At the DFT-r2SCAN level, CsRbGd2Se4 in P2/m, No. 10 shows a cell volume V of 259.6 Å³ and a number of formula units Z of 1.

At the PET-MAD-S 1.6 (machine-learned potential) level, Lu2WO6 in I-42m, No. 121 shows a cell volume V of 243.2 Å³ and a number of atoms in the cell of 18.

At the r²SCAN+rVV10 level, Ga3Sb2As in Cmc21, No. 36 shows a cell volume V (24 atoms) of 631.2 Å³.

According to DFT-r2SCAN, TiNb in I4/mmm has a cell volume V (16 atoms) of 280.8 Å³ and a volume per atom of 17.55 Å³.